Simulation summary

Calculations on LaPtSb (P63/mmc) with r2SCAN+rVV10 yield a lanthanum 5d occupation number per atom of 2.0, a band center ε_5d − EF of occupied La states of -3.08 eV, a lanthanum 4f occupation number per atom of 0.2, a band center ε_4f − EF of occupied La states of -2.13 eV, a platinum 5d occupation number per atom of 9.1 and a band center ε_5d − EF of occupied Pt states of -3.55 eV.

With DFT-r2SCAN, we obtain for Ca5ScAu6 (Cmmm) a scandium 3d occupation number per atom of 2.0, a band center ε_3d − EF of occupied Sc states of -2.15 eV, a gold 5d occupation number per atom of 9.8 and a band center ε_5d − EF of occupied Au states of -4.79 eV.

Calculations on rhombohedral La3Y3ScSe8 (lanthanum yttrium scandium selenide) (#166) with r2SCAN+rVV10 yield a lanthanum 5d occupation number per atom of 2.1, a lanthanum 4f occupation number per atom of 0.2, a band center ε_4f − EF of occupied La states of -2.57 eV, an yttrium 4d occupation number per atom of 2.0, a scandium 3d occupation number per atom of 1.7 and a band center ε_3d − EF of occupied Sc states of -3.41 eV.

Calculations on orthorhombic intermetallic Gd6Ni2Sn (#71) with DFT-r2SCAN yield a gadolinium 5d occupation number per atom of 2.2, a band center ε_5d − EF of occupied Gd states of -1.63 eV, a gadolinium 4f occupation number per atom of 7.0, a band center ε_4f − EF of occupied Gd states of -5.48 eV, a nickel 3d occupation number per atom of 8.8 and a band center ε_3d − EF of occupied Ni states of -2.00 eV.

Calculations on spinel CdIn2O4 (Fd-3m) with DFT-r2SCAN yield an oxygen 2p occupation number per atom of 5.0 and a centre of gravity of the occupied O 2p states with respect to the top of the valence band of -1.72 eV.

Calculations on orthorhombic Na3Sr2YbBiAs2 (#38) with r2SCAN+rVV10 yield an ytterbium 5d occupation number per atom of 1.5, an ytterbium 4f occupation number per atom of 13.9, a bismuth 6s occupation number per atom of 1.7, a band center ε_6s − EF of occupied Bi states of -11.28 eV and a bismuth 6p occupation number per atom of 4.6.

With DFT-r2SCAN, we obtain for tetragonal Ni5Cu2Sb (nickel copper antimonide) (#139) an antimony 5p occupation number per atom of 3.6 and a band center ε_5p − EF of occupied Sb states of -5.42 eV.

With r2SCAN+rVV10, we obtain for tetragonal Ba2Sc2Ge2O (#139) a germanium 4p occupation number per atom of 3.8, a band center ε_4p − EF of occupied Ge states of -1.70 eV, an oxygen 2p occupation number per atom of 5.0 and a band center ε_2p − EF of occupied O states of -5.59 eV.

Calculations on tetragonal CrMn2AsN (#121) with DFT-r2SCAN yield an arsenic 4p occupation number per atom of 4.2, a band center ε_4p − EF of occupied As states of -4.09 eV, a nitrogen 2p occupation number per atom of 4.4 and a band center ε_2p − EF of occupied N states of -5.64 eV.

Calculations on tetragonal BaPdSnSi2 (barium palladium tin silicide) (#107) with DFT-r2SCAN yield a barium 5p occupation number per atom of 5.9, a band center ε_5p − EF of occupied Ba states of -13.47 eV, a palladium 4d occupation number per atom of 9.3, a band center ε_4d − EF of occupied Pd states of -3.72 eV, a tin 5s occupation number per atom of 1.5 and a band center ε_5s − EF of occupied Sn states of -7.37 eV.

With r2SCAN+rVV10, we obtain for C18H28FeN14O2Se2 (P-1) a nitrogen 2p occupation number per atom of 3.0, a centre of gravity of the occupied N 2p states with respect to the top of the valence band of -5.61 eV, a hydrogen 1s occupation number per atom of 0.6, a centre of gravity of the occupied H 1s states with respect to the top of the valence band of -7.10 eV, a selenium 4p occupation number per atom of 4.3 and a centre of gravity of the occupied Se 4p states with respect to the top of the valence band of -2.37 eV.

Calculations on hexagonal Sc2InN (scandium indium nitride) (#194) with DFT-r2SCAN yield a nitrogen 2p occupation number per atom of 4.2 and a band center ε_2p − EF of occupied N states of -4.15 eV.

With DFT-r2SCAN, we obtain for hexagonal intermetallic LaZnSn (#187) a lanthanum 5d occupation number per atom of 2.3, a band center ε_5d − EF of occupied La states of -1.75 eV, a lanthanum 4f occupation number per atom of 0.1, a band center ε_4f − EF of occupied La states of -1.54 eV, a zinc 3d occupation number per atom of 9.9 and a band center ε_3d − EF of occupied Zn states of -7.50 eV.

Calculations on orthorhombic intermetallic Sc3Cu (#63) with DFT-r2SCAN yield a scandium 3d occupation number per atom of 1.9, a band center ε_3d − EF of occupied Sc states of -1.15 eV, a copper 3d occupation number per atom of 9.6 and a band center ε_3d − EF of occupied Cu states of -3.58 eV.

Calculations on triclinic C7H13FeNO9 (#2) with r2SCAN+U+rVV10 yield a carbon 2p occupation number per atom of 2.2, a centre of gravity of the occupied C 2p states with respect to the top of the valence band of -6.27 eV, an oxygen 2p occupation number per atom of 4.9 and a centre of gravity of the occupied O 2p states with respect to the top of the valence band of -5.16 eV.

With r2SCAN+U+rVV10, we obtain for monoclinic RbCuFe2Cl8 (rubidium copper iron chloride) (#12) a rubidium 4p occupation number per atom of 6.0, a centre of gravity of the occupied Rb 4p states with respect to the top of the valence band of -10.29 eV, a copper 3d occupation number per atom of 9.7, a centre of gravity of the occupied Cu 3d states with respect to the top of the valence band of -0.95 eV, an iron 3d occupation number per atom of 5.9 and a centre of gravity of the occupied Fe 3d states with respect to the top of the valence band of -6.61 eV.